First-principles data

formula & symmetry & case & functional & result \\
\hline
RbMgBO$_3$ & #198 & - & r2SCAN meta-GGA & largest Pockels coefficient 0.17 pm/V; largest n3r 0.68 pm/V; largest n3r over the permittivity along the field 0.12 pm/V; refractive index 1.571 \\
YBiO$_3$ & #161 & evaluated at temperature T = 300 K & r2SCAN meta-GGA & frequency below which heat is carried in 100 nm grains (50%) 49 cm-1; frequency below which heat is carried in 100 nm grains (90%) 187 cm-1 \\
melt-quenched amorphous Ge$_{13}$Sb$_5$Te$_{71.3}$Se$_{10.7}$ & - & - & a learned potential & density 5.409 g/cm³; number density 28.330 atoms/nm³; mean coordination 2.557 \\
Lu$_2$YC & #186 & - & r2SCAN+D4, with faces that a learned potential relaxed and DFT didn't & formation energy of a 5 nm particle, from slabs that a learned potential relaxed and DFT didn't -0.104 eV per atom \\